DFT (LDA) run on cesium hexafluoroiodate(V) (CsIF6) in R-3, #148, +2% biaxial strain in the (10-10) plane, other dimensions held finished: E(ε) − E(0) = 2.373 meV per atom, half-trace of the in-plane stress tensor (compression negative) = 1.091 GPa